Computed values

| Formula | Symmetry | Theory | Result |
|---|---|---|---|
| rhombohedral BiK$_{2}$LaTe$_{4}$ | R$\bar{3}$m, no. 166 | HSE06+D3 | volume of the unit cell (hexagonal axes) 848.4 Å³; number of formula units Z 3 |
| AgMnO3 | Cmmm | r2SCAN+U | volume of the unit cell (20 atoms) 217.2 Å³; volume per atom 10.86 Å³ |
| tetragonal Cd$_{2}$Te$_{3}$Zn | I$\bar{4}$m2, no. 119 | PET-MAD-S 1.6 (machine-learned potential) | volume of the unit cell 394.1 Å³; number of formula units Z 2 |
| monoclinic MnNa$_{2}$O$_{4}$Sc | P2/m, no. 10 | MACE-MPA-0 (machine-learned potential) | volume of the unit cell (8 atoms) 93.15 Å³; volume per atom 11.64 Å³ |
| tetragonal Al$_{4}$CoCu$_{2}$ | P4/mmm, no. 123 | HISS | volume of the unit cell 94.54 Å³; number of atoms in the cell 7; volume per atom 13.51 Å³ |
| monoclinic Ge$_{2}$MoNbSi$_{2}$ | Pm, no. 6 | r2SCAN | volume of the unit cell (12 atoms) 186.2 Å³ |
| rhombohedral Ca$_{2}$Ga$_{3}$Mg | R$\bar{3}$m, no. 166 | PBEsol | volume of the unit cell (hexagonal axes) 382.7 Å³; number of atoms in the cell 18 |
| ideal beta-cristobalite GeO2 | Fd-3m | PET-OMAD-S (machine-learned potential) | volume of the unit cell (24 atoms) 501.2 Å³; volume per atom 20.88 Å³ |